## amorphous B64Si19Al17 oxynitride with 50% N
r2SCAN+rVV10 results
remark: a learned potential made the glass
high-frequency dielectric constant ε_∞: 2.99
ε_static: 5.61

## a-Ti₀.₄₂Al₀.₂₉Hf₀.₂₉O₁.₈₅₅
r2SCAN+rVV10 results
remark: a learned potential made the glass
high-frequency dielectric constant ε_∞: 4.40
ε_static: 18.2

## a-Ba₀.₄₅Te₀.₅₅O₁.₅₅
r2SCAN+rVV10 results
remark: a learned potential made the glass
high-frequency dielectric constant ε_∞: 3.54
ε_static: 16.5

## amorphous Si60B26Al14 oxide
r2SCAN+rVV10 results
remark: a learned potential made the glass
high-frequency dielectric constant ε_∞: 2.16
ε_static: 4.06

## (In2O3)0.349(Ga2O3)0.238(ZrO2)0.413 glass
r2SCAN+rVV10 results
remark: a learned potential made the glass
high-frequency dielectric constant ε_∞: 4.16
ε_static: 16.9

## a-Hf₀.₅₁Al₀.₄₉OxNy (N/(N+O) = 0.36)
r2SCAN+rVV10 results
remark: a learned potential made the glass
high-frequency dielectric constant ε_∞: 4.66
ε_static: 17.6

## amorphous Zn66In34 oxide
r2SCAN+rVV10 results
remark: a learned potential made the glass
high-frequency dielectric constant ε_∞: 4.48
ε_static: 14.9

## amorphous Hf52Si32La16 oxide
r2SCAN+rVV10 results
remark: a learned potential made the glass
high-frequency dielectric constant ε_∞: 3.62
ε_static: 14.3

## a-Al₀.₇₉Hf₀.₂₁OxNy (N/(N+O) = 0.46)
r2SCAN+rVV10 results
remark: a learned potential made the glass
high-frequency dielectric constant ε_∞: 4.07
ε_static: 13.2

## a-In₀.₅₁Zn₀.₂₂Sn₀.₁₈Hf₀.₀₉O₁.₅₂₅
r2SCAN+rVV10 results
remark: a learned potential made the glass
high-frequency dielectric constant ε_∞: 4.37
ε_static: 16.8

## a-Sn₀.₃₉Zn₀.₃₉Ga₀.₂₂O₁.₅
r2SCAN+rVV10 results
remark: a learned potential made the glass
high-frequency dielectric constant ε_∞: 4.14
ε_static: 14.6

## a-Ta₀.₈₈Si₀.₁₂O₂.₄₄
r2SCAN+rVV10 results
remark: a learned potential made the glass
high-frequency dielectric constant ε_∞: 3.98
ε_static: 16.9

## a-Se₀.₆Ge₀.₃Ga₀.₁
r2SCAN+rVV10 results
remark: a learned potential made the glass
high-frequency dielectric constant ε_∞: 7.74
ε_static: 13.2

## a-Nb₀.₃₆Ti₀.₃₆Ta₀.₂₈O₂.₃₂
r2SCAN+rVV10 results
remark: a learned potential made the glass
high-frequency dielectric constant ε_∞: 4.75
ε_static: 23.6

## a-Ge₃₉Se₂₉Te₃₂
r2SCAN+rVV10 results
remark: a learned potential made the glass
high-frequency dielectric constant ε_∞: 11.4
ε_static: 18.3

## a-Si₀.₅₃Al₀.₄₇OxNy (N/(N+O) = 0.25)
r2SCAN+rVV10 results
remark: a learned potential made the glass
high-frequency dielectric constant ε_∞: 2.85
ε_static: 6.63

## amorphous Si65Al18B17 oxynitride with 64% N
r2SCAN+rVV10 results
remark: a learned potential made the glass
high-frequency dielectric constant ε_∞: 3.51
ε_static: 7.42

## amorphous Al92Zr8 oxide
r2SCAN+rVV10 results
remark: a learned potential made the glass
high-frequency dielectric constant ε_∞: 2.99
ε_static: 10.5

## a-Si₀.₆₃Y₀.₃₇O₁.₈₁₅
r2SCAN+rVV10 results
remark: a learned potential made the glass
high-frequency dielectric constant ε_∞: 2.81
ε_static: 8.98

## a-Ta₀.₆₄Al₀.₁₉Hf₀.₁₇O₂.₂₂₅
r2SCAN+rVV10 results
remark: a learned potential made the glass
high-frequency dielectric constant ε_∞: 4.01
ε_static: 17.0

## a-Hf₀.₅₇Al₀.₄₃O₁.₇₈₅
r2SCAN+rVV10 results
remark: a learned potential made the glass
high-frequency dielectric constant ε_∞: 3.85
ε_static: 16.8

## a-Si₀.₅₂La₀.₂₅Mg₀.₂₃O₁.₆₄₅
r2SCAN+rVV10 results
remark: a learned potential made the glass
high-frequency dielectric constant ε_∞: 2.92
ε_static: 10.4

## a-Zn₀.₄₆In₀.₂₆Sn₀.₁₅Ga₀.₁₃O₁.₃₄₅
r2SCAN+rVV10 results
remark: a learned potential made the glass
high-frequency dielectric constant ε_∞: 4.31
ε_static: 15.1

## a-Hf₀.₈₇Lu₀.₁₃O₁.₉₃₅
r2SCAN+rVV10 results
remark: a learned potential made the glass
high-frequency dielectric constant ε_∞: 4.37
ε_static: 21.5